DFT results

With DFT-r2SCAN, we obtain for La3AsS6 (Cmc21) a volume of the unit cell (40 atoms) of 1103 Å³.
With DFT-PBEsol, we obtain for A15 trichromium silicide a volume of the unit cell (8 atoms) of 88.96 Å³.